Computed values

* NaIn2GaF6 [Fm-3m, cubic]: DFT-r2SCAN unit cell volume (Z = 4) 592.0 Å³, volume per atom 14.80 Å³
* ErPd2In [Fm-3m]: DFT-r2SCAN unit cell volume (16 atoms) 301.0 Å³
* VPt2Al3 [R-3m, rhombohedral]: DFT-r2SCAN unit cell volume (hexagonal axes) 1655 Å³, number of atoms in the cell 108
* α-Ga4GeO8 [C2/m, monoclinic]: MACE-MPA-0 (machine-learned potential) unit cell volume (Z = 2) 293.9 Å³